Calculated properties

Formula, Space group, Method, Result
Y5AsS4, #71, r2SCAN meta-GGA, interband ε2 (3 eV) 2.3; interband ε2 (5 eV) 4.7
K4TcO5 (potassium technetium oxide), #79, r2SCAN meta-GGA, field gradient Vzz (K) -3.46 ×10²¹ V/m²; field gradient's asymmetry (K) 0.58; quadrupole coupling size (K) 5.05 MHz; highest NQR line (K) 2.66 MHz; field gradient Vzz (Tc) 34.1 ×10²¹ V/m²; field gradient's asymmetry (Tc) 0.00